Computed values

1. cubic Ag7In intermetallic (Fm-3m): DFT-r2SCAN bulk modulus B 100 GPa
2. monoclinic Cu2GeSe3 (Cc): r²SCAN + SOC (remark: The undoped crystal's own electrons and holes change the coefficient by 10 μV/K or more up to 10¹⁹ per cm³ at 300 K, up to 10²⁰ at 600 K and up to 10²⁰ at 900 K, and the second set's often at heavier doping and lower temperature too. Those values, of which some even have their sign reversed, hang on the gap, and on giving electrons and holes the same relaxation time. r2SCAN usually makes a gap too narrow. HSE06 gives these bands a gap of 0.42 eV) undoped Seebeck coefficient along the third-best conducting direction at 300 K -105 uV/K, undoped Seebeck coefficient along the third-best conducting direction at 600 K -84 uV/K, undoped Seebeck coefficient along the third-best conducting direction at 900 K -47 uV/K
3. InBF4 (Pnma): DFT-r2SCAN modulus of elasticity in shear 4.7 GPa, elastic modulus 13.1 GPa, transverse contraction ratio 0.38, density 3.62 g/cc, bulk modulus of elasticity 18.4 GPa, A^U 1.5
4. rhombohedral Co3MnO8 (cobalt manganese oxide) (R-3m): r²SCAN + SOC MAE density 0.37 MJ/m³, magnetic anisotropy energy (MAE) 0.070 meV per magnetic atom
5. trigonal Cs26B2P6Te7 (P-3): diffusion Monte Carlo on cohesion (with LDA's fixed nodes, against r²SCAN) ΔE_coh (DMC − DFT) 0.00 eV/atom
6. trigonal BaSrPd2In2 intermetallic (P-3m1): DFT-r2SCAN (remark: metallic, and in good metals electrons carry most of the heat) ratio of bulk modulus to shear modulus 7.35, longitudinal sound velocity 2.82 km/s, transverse acoustic velocity 0.96 km/s, average sound velocity 1.09 km/s, Debye characteristic temperature 106 K, amorphous limit of the lattice thermal conductivity 0.28 W/mK
7. cubic Ca2AuBi intermetallic (Fm-3m), -2.25% (001) biaxial strain: DFT-PBEsol (remark: without LO-TO splitting) highest phonon wavenumber at q = 0 (without LO–TO splitting) 188 1/cm
8. BiAl2SbO8 (Cmmm), at 300 K: DFT-r2SCAN single-grain lattice thermal conductivity κ_l (a axis, 100 nm grain) 14 W/mK, lattice thermal conductivity along the b axis within a single 100 nm grain 10 W/mK, lattice thermal conductivity along the c axis within a single 100 nm grain 16 W/mK
9. rhombohedral Sc2O3 (scandium oxide) (R-3): DFT-r2SCAN theoretical slope of the minimum direct gap vs. ln(V/V_0) -2.70 eV, bulk modulus of elasticity 147 GPa [lab value: Sc2O3 (Ia-3): bulk modulus = 154 GPa]
10. orthorhombic Cu2SiS3 (Cmc21): B3LYP ion-clamped dielectric constant 6.31, minimum optical phonon frequency at q = 0 63 1/cm, frequency of the highest optical mode at the Γ point (LO–TO splitting included) 580 1/cm
11. monoclinic RbTe3 (rubidium telluride) (C2/m): r²SCAN+rVV10 first-neighbor distance r(Te–Te) 2.83 Å, distance between the nearest rubidium and tellurium atoms 3.77 Å
12. cubic ordered Mg0.25Cd0.75Se (P-43m), V_Cd defect, at the allowed chemical potentials that minimize its formation energy: r²SCAN+rVV10 with HSE06 band edges formation energy (charge -2, Fermi level at VBM) 4.17 eV
13. orthorhombic Cu3Sn (021) with a tetragonal Sn (110) overlayer: r²SCAN+rVV10 ideal work of separation (W_sep) 1.48 J m-2, shortest nearest-neighbor distance across the interface 2.58 Å, contact potential difference 0.03 eV
14. monoclinic NpGeI6 (C2/m): r²SCAN+rVV10 electron band mass 3.40 m₀
15. cubic Y2MgAg intermetallic (Fm-3m): DFT-r2SCAN unscreened Drude plasma energy 3.85 eV, first (lowest) plasmon energy 10.87 eV, −ε′/ε″ (633 nm) 0.18, solar absorptance of an opaque sample 45 %, visible transmittance T_vis at a film thickness of 10 nm 39 %, ⟨ε_2^inter⟩ (800–2500 nm) 23
16. Ga3AlN4 (R3m), -1.6% uniaxial strain along [11-20]: r²SCAN+rVV10 average volume per atom 11.0 Å^3/atom